Calculated properties

BEEF-vdW predicts that Ba1 Ca1 O1 S1 (P63mc, no. 186) has a volume of the conventional unit cell of 213.4 Å³ and a number of formula units Z of 2.
hybrid DFT (HSE06) gives Co4 Cu2 Ni3 Pt3 (I4/mmm, no. 139) a cell volume V (24 atoms) of 311.7 Å³ and a volume per atom of 12.99 Å³.
PET-OMat-S (machine-learned potential) gives Br1 Cl1 K2 (R-3m, no. 166) a cell volume (hexagonal axes, 12 atoms) of 421.2 Å³ and a volume per atom of 35.10 Å³.
DFT (PBEsol) gives AgSnCl3 (P1) a cell volume of 151.9 Å³ and a number of formula units Z of 1.
DFT (r2SCAN) gives SrCaYRuO6 (P21) a unit cell volume of 264.4 Å³ and a number of formula units Z of 2.
r²SCAN+rVV10 gives C9H12N2O5 (P21, no. 4) a unit cell volume of 440.2 Å³ and a number of atoms in the cell of 56.
r²SCAN+SOC gives Au2 In2 Mg1 Sr1 (P-3m1, no. 164) a unit cell volume (6 atoms) of 144.6 Å³.
DFT (r2SCAN) predicts that In4 La1 Rh2 Sr1 (Amm2, no. 38) has a cell volume V (16 atoms) of 376.0 Å³ and a volume per atom of 23.50 Å³.
DFT (LDA) predicts that Heusler MgPd2In has a volume of the conventional unit cell (Z = 4) of 252.7 Å³ and a volume per atom of 15.80 Å³.
r²SCAN+U predicts that FeTi3Sb2(PO4)6 (R3) has a cell volume V (hexagonal axes, 108 atoms) of 1450 Å³ and a volume per atom of 13.43 Å³.
DFT (PBEsol) predicts that Fe2 Ni1 Pb1 (P4/mmm, no. 123) has a unit-cell volume (Z = 1) of 55.02 Å³.
DFT (r2SCAN) gives Sr2Ca2Mg2P2BiSb (Cm) a unit cell volume of 580.2 Å³ and a number of formula units Z of 2.